compound & symmetry & theory & incompressibility [GPa] & lab value \\
\hline
Cd$_{3}$GeO$_{5}$ & P4/nmm & r²SCAN & 130 & - \\
Sc3Au2Rh & P4/mmm & SevenNet-0 (machine-learned potential) & 113 & - \\
Ti$_{2}$GeO$_{6}$ & C222 & rigid-ion Morse (force field) & 98 & - \\
Ti$_{3}$Mn & Immm & r²SCAN & 144 & - \\
Y2CoCu3Ga4 & P-4m2 & r²SCAN & 104 & - \\
BaCaPCl & R3m & PET-OMat-S+D3(BJ) (machine-learned potential) & 33 & - \\
CaAu$_{6}$Zn$_{4}$ & P$\bar{6}$m2 & r²SCAN & 107 & - \\
Ru$_{4}$Rh$_{4}$Pt & I4/mmm & r²SCAN & 302 & - \\
Lu$_{2}$MoO$_{6}$ & C2/c & r²SCAN & 138 & - \\
CaMnZnP$_{2}$ & P2$_{1}$/m & r²SCAN & 69 & - \\
Ca$_{2}$Cu$_{3}$ZnSi$_{4}$ & P$\bar{4}$m2 & r²SCAN & 94 & - \\
cesium sulfide & P6$_{3}$/mmc & r²SCAN+rVV10 & 16 & Cs2S (Pnma): bulk modulus = 6.7 GPa \\
Hf$_{2}$VC$_{3}$ & Immm & r²SCAN & 258 & - \\
VCu$_{7}$ & Fm$\bar{3}$m & r²SCAN & 151 & - \\
ZrNb$_{2}$W & P4/mmm & PET-OMat-S (machine-learned potential) & 141 & - \\
Hf$_{4}$TiIn$_{3}$ & P4/mmm & r²SCAN & 107 & - \\